First-principles data

Calculations on La4ScGa5 (space group P4/mmm) with r2SCAN yield an ε″ (interband, 3 eV) of 12 and an ε″ (interband, 5 eV) of 6.8.
Calculations on La5PtAu2 (space group Pbam) with r2SCAN yield a mean Bader effective charge Q_B of La of 1.20 e, a mean Bader effective charge Q_B of Pt of -2.16 e and a mean Bader effective charge Q_B of Au of -1.91 e.
With r2SCAN with spin–orbit coupling, we obtain for holes in tetragonal HfLa2N2S2 (space group I4/mmm) (remark: The undoped crystal's own electrons and holes change the coefficient by 10 μV/K or more up to 10¹⁸ per cm³ at 900 K, and the second set's often at heavier doping and lower temperature too. Those values hang on the gap, and on giving electrons and holes the same relaxation time. r2SCAN usually makes a gap too narrow. HSE06 gives these bands a gap of 1.62 eV) a largest ratio of power factor to scattering time at 300 K of 5.8 ×10¹⁰ W/(m K² s), a largest ratio of power factor to scattering time at 600 K of 13 ×10¹⁰ W/(m K² s) and a largest ratio of power factor to scattering time at 900 K of 24 ×10¹⁰ W/(m K² s).
Calculations on tetragonal MgMoPt2 (space group P4/mmm) with r2SCAN yield a real permittivity ε′ at 633 nm of -6.2 and an imaginary part of the dielectric function at 633 nm of 25.
With r2SCAN shifted to the HSE06 gap, we obtain for monoclinic AmF7Si (space group P2_1) a direct optical absorption onset E_onset at 1 μm⁻¹ of 3.71 eV, a computed absorption onset relative to the band gap of 0.00 eV, a direct optical absorption onset E_onset at 10 μm⁻¹ of 8.52 eV, a coefficient of direct absorption for 589 nm light of 0.00 per μm and an ideal solar cell efficiency for a 0.5 μm thick absorber with direct absorption only of 0.5 %.
With r2SCAN, we obtain for a-Ta2O5-BaO-SiO2-ZrO2 (molar ratio 34.2:33.6:22.8:9.4) (remark: a learned potential made the glass) an ε_s of 14.336.
With HSE06, we obtain for orthorhombic C4H6N2O3 (space group P2_12_12_1) a computed direct band gap of 4.96 eV and a computed SOC-corrected band gap of 4.93 eV.
With LDA, we obtain for CaZn2O3 (space group P3m1) (at 12 GPa) (remark: doubtful) a hole effective mass (harmonic mean over directions) of 1.145 m_e.